## PtMg2Si [P63/mmc]
DFT (LDA) results
density of electronic states g(E) within roughly 0.2 eV on either side of the Fermi level: 0.249 states/eV per atom

## MgCu2GeTe4 [Amm2]
PBEsol+D3(BJ) results
density of electronic states g(E) within roughly 0.4 eV on either side of the Fermi level: 0.419 states/eV per atom

## Np2CeK3Te6 [C2/m]
r2SCAN+rVV10 results
local magnetic moment on Ce: 1.04 μB
local magnetic moment on Np: 3.85 μB

## Zn2AgPd6 [Fmmm]
DFT (r2SCAN) results
partial DOS of Pd 4d states at E_F per eV and Pd atom: 0.42
partial DOS of Ag 4d states at E_F per eV and Ag atom: 0.11
partial DOS of Zn 3d states at E_F per eV and Zn atom: 0.006

## Li2BeCl4 [I-42m]
PET-OMAD-S (machine-learned potential) results
average volume per atom: 21.5 Å3/atom

## Gd3As2Bi [P-3m1]
DFT (r2SCAN) results
C13: 49.53 GPa
C33: 115.1 GPa
C44: 59.33 GPa
maximum spin magnetic moment on a single atom: 7.060 μB
ν_VRH: 0.239
isotropic aggregate V_P: 3.939 km s⁻¹

## Al3IrSc3Si2 [P-62m]
DFT (r2SCAN) results
bulk modulus K: 120 GPa

## C10H18O4Pb [P-1]
r2SCAN+rVV10 results
V_zz(Pb): -24.5 ×10²¹ V/m²
asymmetry parameter of the electric field gradient at Pb: 0.41